First-principles data

- AlGaIn4N6 [P3], applied [11-20]–[1-100] shear of +3%: DFT-r2SCAN calculated minimum direct band gap 0.727 eV
- RbKSe5 [Cm]: DFT-r2SCAN calculated minimum direct band gap 1.331 eV
- ordered Zr0.75Ti0.25O2 [I-42m], ε_biax = -0.8% in the (001) plane: revM06 calculated minimum direct band gap 7.512 eV
- Ag2HgSe3SiTe [Cm], ε_biax = +0.75% in the (010) plane: DFT-HSE06 calculated minimum direct band gap 0.856 eV, strain energy E_s 0.680 meV/atom, half-trace of the in-plane stress tensor (compression negative) 0.584 GPa
- Mg2Hg2Se3Te [P3m1]: DFT-HSE06 calculated minimum direct band gap 0.836 eV
- MgTl2S4 [R-3m], on the lattice of MgTl2Se4: HSE06+D3(BJ) calculated minimum direct band gap 1.201 eV
- MgAl2O4 spinel [Fd-3m], -2.4% biaxial strain in the (111) plane, other dimensions held: DFT-HSE06 calculated minimum direct band gap 7.651 eV
- BaLa2O6Sn [R-3]: SG4 calculated minimum direct band gap 4.077 eV
- GaIn3N7Sc3 [R3m], ε_biax = +1% in the (0001) plane: r2SCAN+D3(BJ)-ATM calculated minimum direct band gap 1.393 eV
- Ge6SnTe8 [R-3]: DFT-HSE06 calculated minimum direct band gap 0.495 eV
- Al2As3B2P [Cm]: DFT-PBEsol calculated minimum direct band gap 0.386 eV
- ordered MgS0.5Te0.5 [P3m1], uniaxial strain ε = -3% along [0001]: DFT-HSE06 calculated minimum direct band gap 2.547 eV, strain energy E_s 4.114 meV/atom, uniaxial stress (tension positive) -1.510 GPa